We ran MACE-MPA-0 (machine-learned potential) on Cd2Hg8S8TeSe in Pm and found that its conventional cell volume is 565.7 Å³ and its number of atoms in the cell is 20. We ran rVV10 on the molybdenum niobium tin sulfide Mo2NbSnS8 in Amm2 and found that its unit cell volume (Z = 4) is 981.2 Å³. When the tungsten sulfide WS2 in Cm is calculated with GFN1-xTB (tight binding), the unit cell volume (Z = 2) is 101.7 Å³. When Au5Sn4Bi intermetallic in P3m1 is calculated with BEEF-vdW, the unit-cell volume is 261.7 Å³, the number of atoms in the cell is 10 and the volume per atom is 26.17 Å³. We ran MACE-MPA-0 (machine-learned potential) on MgAl intermetallic in P-6m2 and found that its conventional cell volume is 39.43 Å³ and its number of atoms in the cell is 2. We ran r2SCAN+rVV10 on Pt3GeBi5 in P31m and found that its unit cell volume is 222.3 Å³ and its number of formula units Z is 1. When BaSrCa2Sb2O in I4mm is calculated with r2SCAN+rVV10, the volume of the unit cell is 403.3 Å³ and the number of atoms in the cell is 14. We ran PBE+D3(BJ) on SbB3N4 in Pmm2 and found that its unit-cell volume is 104.7 Å³ and its number of atoms in the cell is 8. When the sodium scandium titanium selenide Na2ScTiSe4 in P2/m is calculated with DFT-PBEsol, the volume of the conventional unit cell is 172.2 Å³ and the number of formula units Z is 1. When the chromium molybdenum oxide CrMo2O8 in P-3m1 is calculated with r2SCAN+rVV10, the unit cell volume (11 atoms) is 155.4 Å³ and the volume per atom is 14.13 Å³. When Ta4TiWMo10 intermetallic in Cmmm is calculated with PET-OMat-S (machine-learned potential), the unit-cell volume is 522.4 Å³ and the number of formula units Z is 2. We ran DFT-r2SCAN on the cesium cadmium aluminum selenide CsCdAlSe3 in C2 and found that its unit cell volume is 860.9 Å³, its number of formula units Z is 4 and its volume per atom is 35.87 Å³. We ran BEEF-vdW on CaMgAg5 intermetallic in I-4m2 and found that its unit cell volume is 296.7 Å³, its number of formula units Z is 2 and its volume per atom is 21.19 Å³. We ran PET-MAD-S 1.6 (machine-learned potential) on Ti2Ni in Fd-3m and found that its unit cell volume (96 atoms) is 1422 Å³ and its volume per atom is 14.81 Å³. When the indium silver oxide InAgO in P-42m is calculated with SevenNet-l3i5 (machine-learned potential), the volume of the conventional unit cell (12 atoms) is 255.1 Å³ and the volume per atom is 21.26 Å³. When the barium iron hafnium oxide BaFe2HfO6 in R3 is calculated with MACE-MPA-0 (machine-learned potential), the unit-cell volume (hexagonal axes, 30 atoms) is 385.8 Å³ and the volume per atom is 12.86 Å³. We ran r2SCAN+rVV10 on Sc5GeS5 in C2/m and found that its volume of the conventional unit cell is 431.9 Å³ and its number of atoms in the cell is 22. When Sc2Co2Zn intermetallic in Immm is calculated with DFT-r2SCAN, the unit cell volume (Z = 2) is 154.7 Å³. We ran revTPSS on LiMg2Ag in Fm-3m and found that its unit cell volume (Z = 4) is 289.3 Å³. When Sr2CaV2O8 in Cm is calculated with PET-OMat-S (machine-learned potential), the volume of the conventional unit cell is 373.5 Å³ and the number of formula units Z is 2. When the indium bromide InBr in Cmcm is calculated with DFT-PBE, the unit cell volume is 273.4 Å³ and the number of atoms in the cell is 8. We ran DFT-r2SCAN on Cd2Zn3S3Se2 in Imm2 and found that its unit cell volume is 460.7 Å³, its number of formula units Z is 2 and its volume per atom is 23.04 Å³. We ran r2SCAN+rVV10 on Ge3C in P3m1 and found that its unit-cell volume is 68.50 Å³ and its number of formula units Z is 1. When the copper aluminum sulfide CuAlS2 in P63/mmc is calculated with DFT-PBEsol, the volume of the unit cell (8 atoms) is 145.9 Å³. When ZrRhPdIn intermetallic in F-43m is calculated with DFT-r2SCAN, the volume of the unit cell is 278.4 Å³, the number of formula units Z is 4 and the volume per atom is 17.40 Å³. When Sc3AuIn2 intermetallic in P4/mmm is calculated with DFT-r2SCAN, the conventional cell volume is 128.8 Å³ and the number of atoms in the cell is 6. We ran DFT-PBEsol on Hf5FeAg4 intermetallic in P4/mmm and found that its cell volume is 180.8 Å³, its number of formula units Z is 1 and its volume per atom is 18.08 Å³. We ran vdW-DF3-opt2 on HfPt2S3Se3 in P3m1 and found that its cell volume V is 185.6 Å³ and its number of formula units Z is 1. When the yttrium aluminum oxide YAlO3 in R32 is calculated with DFT-r2SCAN, the unit-cell volume (hexagonal axes) is 341.1 Å³ and the number of atoms in the cell is 30. We ran SevenNet-0 (machine-learned potential) on the strontium silver germanide SrAgGe3 in I4mm and found that its unit cell volume is 229.0 Å³ and its number of atoms in the cell is 10. When the calcium lead fluoride CaPbF6 in R-3 is calculated with DFT-r2SCAN (remark: doubtful: two programs disagree under PBEsol), the unit cell volume (hexagonal axes) is 405.5 Å³ and the number of formula units Z is 3. When the scandium indium nitride Sc3In2N5 in C2/m is calculated with PET-MAD-S 1.6 (machine-learned potential), the unit cell volume is 236.4 Å³ and the number of formula units Z is 2.